We ran DFT-PBE on Zn3PbSSe2Te [Pm] and found that its unit-cell volume (Z = 1) is 221.0 Å³.
When K2CaZrO4 [C2/m] is calculated with DFT-r2SCAN, the unit cell volume (16 atoms) is 240.8 Å³ and the volume per atom is 15.05 Å³.
We ran DFT-HSE06 on TiGeO4 [I-4m2] and found that its unit cell volume is 130.8 Å³ and its number of formula units Z is 2.
When Heusler Ni2TiGa is calculated with optB88-vdW, the conventional cell volume (Z = 4) is 203.7 Å³.